Calculated properties

Calculations on rhombohedral tungsten gallium carbide W2GaC (R3m) with rMS-RPBEl yield a cell volume V (hexagonal axes) of 157.3 Å³ and a number of formula units Z of 3.
With GGA-PBEsol, we obtain for NiCo2Al3 (P4/mmm) a cell volume V (6 atoms) of 68.51 Å³.
Calculations on cubic Lu2NO (Fd-3m) with GGA-PBEsol yield a cell volume V of 815.5 Å³ and a number of atoms in the cell of 64.
Calculations on rhombohedral Se4O9 (R-3) with HSE06+D3(BJ) yield a cell volume V (hexagonal axes, Z = 6) of 954.1 Å³.
Calculations on Hg2MgSe2Te (Immm) with SevenNet-0 (machine-learned potential) yield a cell volume V of 303.1 Å³ and a number of atoms in the cell of 12.
Calculations on tetragonal Ba2Sr2Cu2Fe2O9 (P4/mmm) with r²SCAN yield a cell volume V (Z = 1) of 233.9 Å³.
With HSE, we obtain for orthorhombic Cu2MgSiSe2S2 (Pmn21) a cell volume V of 328.8 Å³ and a number of atoms in the cell of 16.
Calculations on tetragonal K2HgSiSe4 (I-42m) with r2SCAN+rVV10 yield a cell volume V of 427.5 Å³, a number of atoms in the cell of 16 and a volume per atom of 26.72 Å³.
With GGA-PBE, we obtain for rhombohedral thallium yttrium sulfide TlYS2 (R-3m) a cell volume V (hexagonal axes, 12 atoms) of 319.2 Å³.
Calculations on monoclinic Rh-Co-Ru compound Rh3Co4Ru5 (C2) with GGA-PBEsol yield a cell volume V (24 atoms) of 296.8 Å³.
With PET-OMat-S (machine-learned potential), we obtain for orthorhombic La-Ni-Sn compound La2NiSn3 (Pmm2) a cell volume V of 163.4 Å³ and a number of formula units Z of 1.
With r2SCAN+rVV10, we obtain for orthorhombic barium lanthanum silver selenide BaLaAgSe3 (Cmcm) a cell volume V (24 atoms) of 686.6 Å³.
With MACE-MPA-0 (machine-learned potential), we obtain for rhombohedral In7N2P4As (R3m) a cell volume V (hexagonal axes) of 998.8 Å³ and a number of formula units Z of 3.
With WC, we obtain for orthorhombic gallium bismuth sulfide GaBiS4 (Cmmm) a cell volume V (Z = 2) of 281.5 Å³.
Calculations on cubic perovskite PbHfO3 with r2SCAN+SOC yield a cell volume V of 69.46 Å³ and a number of formula units Z of 1.
With HSE, we obtain for orthorhombic Sr-Ca-Zn-Sn compound Sr2CaZnSn2 (Pmc21) a cell volume V (Z = 2) of 371.0 Å³ and a volume per atom of 30.92 Å³.
Calculations on triclinic Sb4STe5 (P-1) with PBE+D3(BJ) yield a cell volume V of 300.8 Å³ and a number of formula units Z of 1.
Calculations on tetragonal Nb-Co-Ru compound NbCo4Ru5 (P4/mmm) with PET-OMat-S (machine-learned potential) yield a cell volume V of 129.7 Å³ and a number of formula units Z of 1.
Calculations on trigonal strontium gallium germanide SrGaGe2 (P-3m1) with r²SCAN yield a cell volume V (Z = 2) of 192.3 Å³ and a volume per atom of 24.04 Å³.
With mBEEF, we obtain for monoclinic MgCd5S4Te2 (Cm) a cell volume V (Z = 2) of 679.2 Å³.
Calculations on trigonal Ti-Ru-Al compound TiRu3Al2 (P-3m1) with GGA-PBE yield a cell volume V (6 atoms) of 83.45 Å³.
Calculations on hexagonal close-packed W with r²SCAN yield a cell volume V (2 atoms) of 32.61 Å³.
Calculations on fluorite-type SiO2 (Fm-3m) with CHGNet 0.3.0 (machine-learned potential) yield a cell volume V of 101.1 Å³ and a number of atoms in the cell of 12.
With GGA-PBEsol, we obtain for trigonal manganese zinc telluride MnZnTe2 (P-3m1) (remark: not the ground state) a cell volume V (4 atoms) of 90.33 Å³.